First-principles data

r2SCAN+rVV10 run on La7GeP5 [Cmcm] (remark: the magnetic order is undecided) finished: total magnetic moment = 0.78 μB/formula unit
PBE+U run on SrMn2O4 [Ama2] finished: net magnetic moment = 0.00 μB/formula unit
DFT-r2SCAN run on rubidium gallium hydride RbGaH2 [Pnma] finished: net magnetic moment = 0.00 μB per formula unit
DFT-r2SCAN run on Hf2Ti3Os [P3112] finished: magnetic moment = 0.00 μB per formula unit